Simulation summary

| Crystal | Symmetry | Case | Functional | Remark | Result |
|---|---|---|---|---|---|
| Au<sub>3</sub>SbS<sub>3</sub> | R3c, #161 | nitrogen-on-sulfur substitution | HSE06 | - | (0/-) level relative to the valence band maximum 0.83 eV; (0/-) level's depth below the conduction band minimum 1.18 eV |
| anatase (titanium dioxide) | - | iron interstitial defect | HSE06 | further charges may be stable | (4+/3+) level relative to the valence band maximum 1.24 eV; (4+/3+) level's depth below the conduction band minimum 2.44 eV; (3+/2+) level relative to the valence band maximum 2.64 eV; (3+/2+) level's depth below the conduction band minimum 1.04 eV; (2+/+) level relative to the valence band maximum 3.62 eV; (2+/+) level's depth below the conduction band minimum 0.06 eV |